Compound & Space group & Case & Theory & Result \\
\hline
LiSrLaS3 & Pnma & - & r2SCAN meta-GGA & energy of formation -2.26 eV per atom \\
monoclinic PdZnAgF$_{6}$ & C2/c, monoclinic & at 300 K & r2SCAN meta-GGA & frequency below which heat is carried (50%) 44 cm-1; frequency below which heat is carried (90%) 116 cm-1 \\
Fe3Al2Si4 & Cmcm & at 600 K & r2SCAN meta-GGA & median free path (heat carriers) 9.8 nm; median speed (heat carriers) 4.2 km/s; median lifetime (heat carriers) 2.3 ps \\
orthorhombic BiAgSCl$_{2}$ & Cmcm, orthorhombic & - & HSE06+SOC & undoped Seebeck coefficient (a, 900 K) -830 μV/K; undoped Seebeck coefficient (b, 900 K) 748 μV/K; undoped Seebeck coefficient (c, 900 K) 162 μV/K \\
BaNiO2 & Cmcm & - & r²SCAN+U & mean phonon frequency (Ba) 95 cm-1; mean phonon frequency (Ni) 281 cm-1; mean phonon frequency (O) 413 cm-1 \\
cubic RhBiSe & P2$_{1}$3, cubic & - & r2SCAN meta-GGA & calculated least direct gap with spin-orbit coupling 0.72 eV \\
tetragonal Cu$_{4}$Si & I4/m, tetragonal & +2.25% uniaxial strain along [001], other dimensions held & HSE06 hybrid DFT & lowest optical phonon at the zone centre (negative if imaginary) 112.9 cm⁻¹ \\
GaTa$_{2}$C MAX phase & P6$_{3}$/mmc, hexagonal & - & r2SCAN meta-GGA & root mean square Fermi speed 0.59 ×10⁶ m/s; coupling weighted logarithmic mean phonon energy 19 meV; coupling weighted root mean square phonon energy 33 meV; lambda times mean square phonon energy 480 meV²; phonon energy below which half of lambda lies 17 meV; highest phonon energy 84 meV \\
monoclinic C$_{4}$H$_{7}$LiO$_{2}$ & P2$_{1}$/c, monoclinic & - & r²SCAN+rVV10 & hole density of states mass 18 m_e; effective density of valence states at 300 K 2e+21 per cm³; distance to the next valence band 0.00 eV \\
monoclinic GaRu$_{2}$P & P2$_{1}$, monoclinic & - & r2SCAN meta-GGA & volume 13.7 Å³ per atom \\
monoclinic Ir$_{2}$Sc$_{6}$O & P2$_{1}$/c, monoclinic & - & r2SCAN meta-GGA & density 6.66 g/cm³; energy above competing phases 35 meV/atom; cohesive energy 5.87 eV/atom; states at Fermi level 0.72 per eV per atom \\
monoclinic CaTlF$_{5}$ & C2/c, monoclinic & - & HSE06 hybrid DFT & calculated band gap 5.32 eV \\
triclinic Rh$_{3}$MgY$_{4}$O$_{12}$ & P-1, triclinic & - & r2SCAN meta-GGA & mean Bader charge (Y) 2.24 e; mean Bader charge (Mg) 1.75 e; mean Bader charge (Rh) 1.40 e; mean Bader charge (O) -1.24 e \\
tetragonal Ga$_{3}$Cu & P4/mmm, tetragonal & - & r2SCAN meta-GGA & mean Bader basin volume (Cu) 13.1 Å³; mean Bader basin volume (Ga) 16.3 Å³ \\
SnIBr & P3m1 & - & r²SCAN+rVV10 & mean Bader charge (Sn) 1.07 e; mean Bader charge (I) -0.47 e; mean Bader charge (Br) -0.60 e \\
hexagonal Nb$_{3}$MnS$_{6}$ & P6$_{3}$22, hexagonal & - & r²SCAN, for the best-conducting or the mean polarisation & energy of the lowest plasmon for the best-conducting or the mean polarisation 0.70 eV \\